DFT results

According to SevenNet-0 (machine-learned potential), orthorhombic Fe3Pt2PdNi2 (space group Pmmm) (remark: doubtful: it relaxed to a cell whose proportions differ from the given one's by over 8%) has an E_f of -0.07 eV per atom.
At the DFT (r2SCAN) level, tetragonal VCr3Al2 (space group P4mm) shows a maximum on-site magnetic moment of 2.47 μ_B, a saturation magnetisation μ_0M_s of 0.06 T and an absolute spin polarisation at the Fermi level of 33 %.
According to DFT (LDA), tetragonal SnTe (space group P4_2/mmc) (fixed PtTe cell) has an average electron speed at the Fermi level of 7.752 10⁵ m/s.
According to DFT (r2SCAN), tetragonal Cs2NaZrOF5 (space group I4mm) has a Na NQCC (absolute value) of 1.69 MHz, a max. NQR freq. (Na) of 0.844 MHz, an EFG Vzz (Zr) of -10.7 ×10²¹ V/m², an EFG asymmetry (Zr) of 0.00, a Zr NQCC (absolute value) of 45.6 MHz and a max. NQR freq. (Zr) of 13.7 MHz.